Simulation summary

Task: estimate the a dielectric-dependent hybrid + spin-orbit coupling result for the junction between AgNbO3 and NaSbO3, (001) orientation, at the in-plane lattice constant of Ca0.5Pb0.5Zr0.5Ge0.5O3.
Answer: valence band offset (AgNbO3 relative to NaSbO3) 1.43 eV, calculated E_g(AgNbO3) 2.26 eV and calculated E_g(NaSbO3) 3.12 eV

Q: What does a dielectric-dependent hybrid + spin-orbit coupling give for LaScO3/Ba0.5Pb0.5TiO3 on Ba0.5Pb0.5TiO3(001)?
A: The valence band offset (LaScO3 relative to Ba0.5Pb0.5TiO3) is -0.669 eV, the calculated E_g(LaScO3) is 6.21 eV and the calculated E_g(Ba0.5Pb0.5TiO3) is 2.67 eV.

Task: estimate the a dielectric-dependent hybrid + spin-orbit coupling result for the junction between Ba0.5Pb0.5TiO3 and CaHf0.5Ti0.5O3, (001) orientation, at the in-plane lattice constant of CaHf0.5Ti0.5O3.
Answer: valence band offset (Ba0.5Pb0.5TiO3 relative to CaHf0.5Ti0.5O3) 1.266 eV, calculated E_g(Ba0.5Pb0.5TiO3) 2.461 eV and calculated E_g(CaHf0.5Ti0.5O3) 4.917 eV

Task: estimate the a dielectric-dependent hybrid + spin-orbit coupling result for the junction between β-Ga2O3 and β-Al0.25Ga1.75O3, (−201) orientation, at the in-plane lattice constant of β-Al0.25Ga1.75O3 (remark: this method failed a lab check: barrier for holes).
Answer: valence band offset (β-Ga2O3 relative to β-Al0.25Ga1.75O3) -0.00447 eV

Task: estimate the HSE06 + spin-orbit coupling result for GaP/ZnS on ZnS(110).
Answer: valence band offset (GaP relative to ZnS) 1.20 eV, calculated E_g(GaP) 2.04 eV and calculated E_g(ZnS) 3.39 eV
Measurements on the interface of ZnS with GaP find a valence band offset of 0.83 eV (GaP's edge is the higher).

Q: What does HSE06 + spin-orbit coupling give for the junction between In0.125Al0.75Ga0.125N and GaN, (0001) orientation, at the in-plane lattice constant of GaN (remark: this method failed a lab check: barrier for holes)?
A: The valence band offset (In0.125Al0.75Ga0.125N relative to GaN) is -0.368 eV.

Task: estimate the HSE06 + spin-orbit coupling result for Si0.125Ge0.875/ZnSe on Ge(110).
Answer: valence band offset (Si0.125Ge0.875 relative to ZnSe) 1.490 eV, calculated E_g(Si0.125Ge0.875) 0.767 eV and calculated E_g(ZnSe) 2.319 eV

Task: estimate the a dielectric-dependent hybrid + spin-orbit coupling result for the junction between Sr0.5Pb0.5TiO3 and NaTaO3, (001) orientation, at the in-plane lattice constant of KTaO3.
Answer: valence band offset (Sr0.5Pb0.5TiO3 relative to NaTaO3) 1.076 eV, calculated E_g(Sr0.5Pb0.5TiO3) 2.618 eV and calculated E_g(NaTaO3) 4.064 eV

Q: What does a dielectric-dependent hybrid + spin-orbit coupling give for the junction between YScO3 and KTaO3, (001) orientation, at the in-plane lattice constant of KTaO3?
A: The valence band offset (YScO3 relative to KTaO3) is 0.044 eV, the calculated E_g(YScO3) is 6.529 eV and the calculated E_g(KTaO3) is 3.775 eV.

Q: What does HSE06 + spin-orbit coupling give for the junction between Al0.1875Ga0.8125N and Al0.6875Ga0.3125N, (0001) orientation, at the in-plane lattice constant of Al0.1875Ga0.8125N (remark: this method failed a lab check: barrier for holes)?
A: The valence band offset (Al0.1875Ga0.8125N relative to Al0.6875Ga0.3125N) is 0.321 eV.

Task: estimate the HSE06 + spin-orbit coupling result for the junction between ZnTe and InAs, (110) orientation, at the in-plane lattice constant of InAs.
Answer: valence band offset (ZnTe relative to InAs) -0.123 eV, calculated E_g(ZnTe) 1.990 eV and calculated E_g(InAs) 0.300 eV

Task: estimate the a dielectric-dependent hybrid + spin-orbit coupling result for the junction between K0.5Na0.5TaO3 and PbHf0.5Ti0.5O3, (001) orientation, at the in-plane lattice constant of PbHf0.5Ti0.5O3.
Answer: valence band offset (K0.5Na0.5TaO3 relative to PbHf0.5Ti0.5O3) -0.912 eV, calculated E_g(K0.5Na0.5TaO3) 3.789 eV and calculated E_g(PbHf0.5Ti0.5O3) 3.279 eV

Task: estimate the a dielectric-dependent hybrid + spin-orbit coupling result for the junction between K0.5Ag0.5NbO3 and LaScO3, (001) orientation, at the in-plane lattice constant of LaScO3.
Answer: valence band offset (K0.5Ag0.5NbO3 relative to LaScO3) 0.451 eV, calculated E_g(K0.5Ag0.5NbO3) 2.694 eV and calculated E_g(LaScO3) 6.168 eV

Task: estimate the a dielectric-dependent hybrid + spin-orbit coupling result for the junction between BaZr0.5Sn0.5O3 and Sr0.5Pb0.5Zr0.75Hf0.25O3, (001) orientation, at the in-plane lattice constant of Sr0.5Pb0.5Zr0.75Hf0.25O3.
Answer: valence band offset (BaZr0.5Sn0.5O3 relative to Sr0.5Pb0.5Zr0.75Hf0.25O3) -1.266 eV, calculated E_g(BaZr0.5Sn0.5O3) 6.646 eV and calculated E_g(Sr0.5Pb0.5Zr0.75Hf0.25O3) 4.338 eV

Task: estimate the a dielectric-dependent hybrid + spin-orbit coupling result for La0.5Y0.5Ga0.25Sc0.75O3/KTa0.5Nb0.5O3 on YScO3(001).
Answer: valence band offset (La0.5Y0.5Ga0.25Sc0.75O3 relative to KTa0.5Nb0.5O3) -0.002 eV, calculated E_g(La0.5Y0.5Ga0.25Sc0.75O3) 6.515 eV and calculated E_g(KTa0.5Nb0.5O3) 3.344 eV

Task: estimate the a dielectric-dependent hybrid + spin-orbit coupling result for the junction between β-Al0.25In0.25Ga1.5O3 and β-Al0.5In0.25Ga1.25O3, (010) orientation, at the in-plane lattice constant of β-Ga2O3 (remark: this method failed a lab check: barrier for holes).
Answer: valence band offset (β-Al0.25In0.25Ga1.5O3 relative to β-Al0.5In0.25Ga1.25O3) -0.0787 eV

Q: What does a dielectric-dependent hybrid + spin-orbit coupling give for the junction between BaZrO3 and KNbO3, (001) orientation, at the in-plane lattice constant of SrZrO3?
A: The valence band offset (BaZrO3 relative to KNbO3) is -0.641 eV, the calculated E_g(BaZrO3) is 5.28 eV and the calculated E_g(KNbO3) is 2.67 eV.

Q: What does a dielectric-dependent hybrid + spin-orbit coupling give for the junction between PbHf0.25Ti0.75O3 and KTa0.25Sb0.75O3, (001) orientation, at the in-plane lattice constant of PbHf0.25Ti0.75O3?
A: The valence band offset (PbHf0.25Ti0.75O3 relative to KTa0.25Sb0.75O3) is 1.505 eV, the calculated E_g(PbHf0.25Ti0.75O3) is 2.509 eV and the calculated E_g(KTa0.25Sb0.75O3) is 3.073 eV.

Task: estimate the a dielectric-dependent hybrid + spin-orbit coupling result for the junction between β-In0.25Ga1.75O3 and β-Al0.75In0.5Ga0.75O3, (010) orientation, at the in-plane lattice constant of β-Al0.75In0.5Ga0.75O3 (remark: this method failed a lab check: barrier for holes).
Answer: valence band offset (β-In0.25Ga1.75O3 relative to β-Al0.75In0.5Ga0.75O3) -0.0292 eV

Task: estimate the HSE06 + spin-orbit coupling result for the junction between Al0.875Ga0.125N and In0.0625Ga0.9375N, (0001) orientation, at the in-plane lattice constant of GaN (remark: this method failed a lab check: barrier for holes).
Answer: valence band offset (Al0.875Ga0.125N relative to In0.0625Ga0.9375N) -0.547 eV

Q: What does a dielectric-dependent hybrid + spin-orbit coupling give for β-Al0.25In0.25Ga1.5O3/β-AlIn0.5Ga0.5O3 on β-Ga2O3(−201) (remark: this method failed a lab check: barrier for holes)?
A: The valence band offset (β-Al0.25In0.25Ga1.5O3 relative to β-AlIn0.5Ga0.5O3) is -0.111 eV.

Q: What does HSE06 + spin-orbit coupling give for Hg0.5Mg0.5Se0.125Te0.875/In0.75Al0.25As0.125Sb0.875 on InSb(110)?
A: The valence band offset (Hg0.5Mg0.5Se0.125Te0.875 relative to In0.75Al0.25As0.125Sb0.875) is -0.629 eV, the calculated E_g(Hg0.5Mg0.5Se0.125Te0.875) is 1.072 eV and the calculated E_g(In0.75Al0.25As0.125Sb0.875) is 0.105 eV.

Q: What does a dielectric-dependent hybrid + spin-orbit coupling give for Ca0.5Pb0.5Hf0.25Ti0.75O3/BiGa0.75Sc0.25O3 on BaTiO3(001)?
A: The valence band offset (Ca0.5Pb0.5Hf0.25Ti0.75O3 relative to BiGa0.75Sc0.25O3) is 0.312 eV, the calculated E_g(Ca0.5Pb0.5Hf0.25Ti0.75O3) is 2.417 eV and the calculated E_g(BiGa0.75Sc0.25O3) is 3.126 eV.

Task: estimate the HSE06 + spin-orbit coupling result for the junction between In0.1875Al0.6875Ga0.125N and GaN, (10−10) orientation, at the in-plane lattice constant of Mg0.3125Zn0.6875O (remark: this method failed a lab check: barrier for holes).
Answer: valence band offset (In0.1875Al0.6875Ga0.125N relative to GaN) -0.336 eV

Task: estimate the HSE06 + spin-orbit coupling result for the junction between InAs0.375P0.625 and Hg0.5Cd0.5Se, (110) orientation, at the in-plane lattice constant of GaSb.
Answer: valence band offset (InAs0.375P0.625 relative to Hg0.5Cd0.5Se) 0.244 eV, calculated E_g(InAs0.375P0.625) 0.579 eV and calculated E_g(Hg0.5Cd0.5Se) 0.515 eV

Q: What does a dielectric-dependent hybrid + spin-orbit coupling give for the junction between Sr0.5Pb0.5HfO3 and Ca0.5Pb0.5ZrO3, (001) orientation, at the in-plane lattice constant of KTaO3?
A: The valence band offset (Sr0.5Pb0.5HfO3 relative to Ca0.5Pb0.5ZrO3) is -0.371 eV, the calculated E_g(Sr0.5Pb0.5HfO3) is 3.877 eV and the calculated E_g(Ca0.5Pb0.5ZrO3) is 4.301 eV.

Q: What does a dielectric-dependent hybrid + spin-orbit coupling give for the junction between KNbO3 and PbZr0.75Ti0.25O3, (001) orientation, at the in-plane lattice constant of KNbO3?
A: The valence band offset (KNbO3 relative to PbZr0.75Ti0.25O3) is -0.948 eV, the calculated E_g(KNbO3) is 2.889 eV and the calculated E_g(PbZr0.75Ti0.25O3) is 2.939 eV.

Task: estimate the HSE06 + spin-orbit coupling result for the junction between In0.25Al0.3125Ga0.4375N and GaN, (0001) orientation, at the in-plane lattice constant of GaN (remark: this method failed a lab check: barrier for holes).
Answer: valence band offset (In0.25Al0.3125Ga0.4375N relative to GaN) 0.000750 eV

Q: What does a dielectric-dependent hybrid + spin-orbit coupling give for the junction between SrSnO3 and KTa0.25Nb0.75O3, (001) orientation, at the in-plane lattice constant of SrSnO3?
A: The valence band offset (SrSnO3 relative to KTa0.25Nb0.75O3) is -0.695 eV, the calculated E_g(SrSnO3) is 4.281 eV and the calculated E_g(KTa0.25Nb0.75O3) is 2.920 eV.

Q: What does a dielectric-dependent hybrid + spin-orbit coupling give for KNbO3/LaScO3 on KNbO3(001)?
A: The valence band offset (KNbO3 relative to LaScO3) is 0.104 eV, the calculated E_g(KNbO3) is 2.89 eV and the calculated E_g(LaScO3) is 6.20 eV.

Task: estimate the a dielectric-dependent hybrid + spin-orbit coupling result for Ba0.5Sr0.5Zr0.25Hf0.75O3/SrHfO3 on Ba0.5Sr0.5Zr0.25Hf0.75O3(001).
Answer: valence band offset (Ba0.5Sr0.5Zr0.25Hf0.75O3 relative to SrHfO3) 0.058 eV, calculated E_g(Ba0.5Sr0.5Zr0.25Hf0.75O3) 5.857 eV and calculated E_g(SrHfO3) 6.368 eV

Q: What does HSE06 + spin-orbit coupling give for the junction between ZnO and Mg0.125Cd0.25Zn0.625O, (10−10) orientation, at the in-plane lattice constant of ZnO (remark: this method failed a lab check: barrier for holes)?
A: The valence band offset (ZnO relative to Mg0.125Cd0.25Zn0.625O) is -0.0345 eV.